First-principles data

Within r2SCAN+rVV10, KNaY2Cl8 (space group P2/m) is found to have a conduction-band effective mass of 1.70 m_0.
Within r2SCAN meta-GGA, VFe$_{2}$Pd (space group P4/mmm) is found to have a ΔH$_{f}$ of -0.1 eV per atom.
Within r2SCAN+U, Mn(PO$_{4}$)F (space group P-1) (for T = 600 K) is found to have a lattice thermal conductivity κ$_{L}$ of 6.1 W/mK, a lattice thermal conductivity κ$_{l}$ in the absence of isotopic disorder of 6.1 W/mK, a lattice thermal conductivity including grain-boundary scattering (100 nm grains) of 4.9 W/mK, a lattice thermal diffusivity of 1.9 mm²/s, a volumetric specific heat at constant volume of 3.24 MJ/(m³ K) and an anharmonic linewidth/frequency (heat-capacity-weighted, %) of 2.5.
CaMg$_{3}$Ta$_{2}$N$_{6}$ (space group C2/m) was studied in r2SCAN meta-GGA, where its conduction-band effective mass equals 0.41 m_0.
Within r2SCAN meta-GGA, Pt$_{5}$Zn$_{4}$Al (space group P4/mmm) is found to have an elastic stiffness C11 of 339 GPa, an elastic stiffness C12 of 104 GPa, an elastic stiffness C13 of 161 GPa, an elastic stiffness C33 of 249 GPa, an elastic stiffness C44 of 80.5 GPa and an elastic stiffness C66 of 62.8 GPa.
Within r2SCAN meta-GGA, Ca4Pd2PtAg (space group R-3m) is found to have a lightness (L*) of 85, a colour parameter a* of 2, a colour coordinate b* of 11 and a chroma C* of 11.
Within r2SCAN+SOC, electrons in Sr4ZrTi3O12 (space group Pmmm) is found to have a (PF/τ)_max (300 K) of 18 ×10¹⁰ W/(m K² s), a (PF/τ)_max (600 K) of 44 ×10¹⁰ W/(m K² s) and a (PF/τ)_max (900 K) of 63 ×10¹⁰ W/(m K² s).
ScMgNi$_{10}$ (space group Pmmm) was studied in r2SCAN meta-GGA, where its μ_0M_s equals 0.35 T and its spin polarization at the Fermi level equals -56 %.
Within r2SCAN meta-GGA, Cu2InSe2S (space group Cc) is found to have a V/N of 22 Å³ per atom.
LuAu$_{4}$ (space group I4/mmm) was studied in PET-OMAD-S (machine-learned potential), where its lowest q = 0 optical phonon frequency ν$_{opt}$ (minus sign if imaginary) equals -25.29 1/cm.
a La$_{2}$In(0 0 1) slab (space group Pnma) (slab thickness = 4.9 Å) was studied in r2SCAN meta-GGA (remark: doubtful: it includes the strain energy of another functional's geometry), where its surface energy σ equals 0.9 J/m2.
Within r2SCAN meta-GGA, Fr$_{2}$RbIrF$_{6}$ (space group Fm-3m) is found to have a Fr-site V$_{zz}$ of 0.00 ×10²¹ V/m², a Rb-site V$_{zz}$ of 0.00 ×10²¹ V/m², an Ir-site V$_{zz}$ of 0.00 ×10²¹ V/m², a F-site V$_{zz}$ of 14.1 ×10²¹ V/m² and an EFG asymmetry parameter η at the F site of 0.00.
Within r2SCAN+rVV10, K3NaSe4 (space group Immm) is found to have a mean net atomic charge of K from Bader analysis of 0.81 e, a mean net atomic charge of Na from Bader analysis of 0.83 e and a mean net atomic charge of Se from Bader analysis of -0.81 e.
Within r2SCAN meta-GGA, La$_{4}$PdSn$_{3}$ (space group Pmm2) is found to have a μ_0M_s of 0.004 T and a spin polarization at the Fermi level of 5 %.
VCr3Al2C2 (space group P3m1) was studied in r2SCAN meta-GGA, where its ρλ figure of merit along the worst transport axis equals 157 ×10⁻¹⁶ Ω m².
Within r2SCAN meta-GGA, Ca$_{2}$PdCu$_{4}$As$_{3}$ (space group P-4m2) is found to have a V/N of 17 Å³ per atom.
Within r2SCAN meta-GGA, a Sr$_{2}$NiPt$_{3}$Al$_{4}$(1 0 1) slab (space group P-4m2) (terminated by half a layer of Sr, with NiAl beneath) is found to have an E$_{vac}$ − E$_{F}$ of 2.9 eV.
Within r2SCAN meta-GGA, Ca$_{4}$PtO$_{6}$ (space group R-3c) is found to have an effective hole mass parallel to the ab plane of 3.7 m_0 and a m$_{h}$* along c of 5.6 m_0.
Within r2SCAN meta-GGA, a TaTc$_{24}$Ge$_{4}$(3 1 0) slab (space group I-43m) is found to have a surface energy σ of 2.5 J/m2.
Pb$_{2}$NpTeO$_{8}$ (space group P2$_{1}$/c) was studied in r2SCAN meta-GGA, where its calculated minimum direct band gap equals 1.67 eV and its calculated E$_{g}$ (with SOC) equals 1.39 eV.
Within r2SCAN meta-GGA, Ti$_{6}$MnGa$_{2}$ (space group P-62m) is found to have a K$_{0}$ of 98 GPa.
Within r2SCAN meta-GGA, Ni6InSi (space group P4/mmm) is found to have a shear modulus of elasticity of 83.2 GPa, a tensile modulus of 219 GPa, a transverse contraction ratio of 0.32, a D$_{calc}$ of 8.92 g/cm3, a bulk modulus under hydrostatic loading of 199 GPa and a Ranganathan–Ostoja-Starzewski anisotropy index of 0.90.
alpha-BeSO$_{4}$ was studied in DD-r2SCANH, where its calculated VBM–CBM gap equals 12.1 eV.
BaRuSbO$_{6}$ (space group P312) (for T = 300 K) was studied in r2SCAN meta-GGA, where its median phonon MFP for thermal transport equals 22 nm, its κ-weighted median phonon speed equals 2.5 km/s and its median relaxation time τ of the heat carriers equals 11 ps.
The Vac$_{\mathrm{Si}}^{0}$ defect in Ba$_{5}$InSi$_{2}$ (space group I4/mcm) (32-atom simulation cell) was studied in r2SCAN meta-GGA, where its mean density of states in a window of roughly ±0.4 eV centred on E$_{F}$ equals 0.761 states/eV per atom.
Within HSE06+SOC, p-type carriers in SrV$_{2}$O$_{6}$ (space group C2/c) (remark: The holes are so heavy that they may hop rather than move in bands, which the calculation assumes) is found to have an absolute Seebeck coefficient S(T = 300 K) at doping level N = 1e+18 cm⁻³ of 766 μV K⁻¹, an absolute Seebeck coefficient S(T = 300 K) at doping level N = 1e+19 cm⁻³ of 567 μV K⁻¹, an absolute Seebeck coefficient S(T = 300 K) at doping level N = 1e+20 cm⁻³ of 370 μV K⁻¹ and an absolute Seebeck coefficient S(T = 300 K) at doping level N = 1e+21 cm⁻³ of 183 μV K⁻¹.
Ca2SnBr6 (space group R-3m) was studied in r2SCAN+rVV10, where its electron mass m* in the basal (ab) plane equals 0.34 m_0.
Ba$_{3}$ZnO$_{4}$ (space group R-3c) (for T = 300 K) was studied in r2SCAN meta-GGA, where its third-order anharmonic force in classically sampled thermal configurations as a percent of the harmonic force equals 22, its percentage share of four-phonon interactions in the scattering of heat-conducting phonons equals 10 and its percentage of lattice thermal conductivity from wave-like tunnelling equals 22.
Within r2SCAN meta-GGA, Ca$_{3}$(SeO$_{4}$)(TeO$_{3}$)$_{2}$ (space group P2$_{1}$) (for T = 300 K) is found to have a median phonon MFP for thermal transport of 7.0 nm, a κ-weighted median phonon speed of 2.2 km/s and a median relaxation time τ of the heat carriers of 2.9 ps.
Within r2SCAN+rVV10, F-43m ZnSe(110) on Fd-3m C(110), fit 2 is found to have a minimum distance across the interface d$_{min}$ of 2.00 Å.
NaH$_{3}$ (space group C2/m) was studied in r2SCAN meta-GGA, where its r2SCAN band gap before spin-orbit correction equals 3.37 eV.
Within r2SCAN meta-GGA, CaAu3Ga3 (space group P21/m) is found to have a lightness (L*) of 86, a colour parameter a* of 2, a colour coordinate b* of 6 and a chroma C* of 6.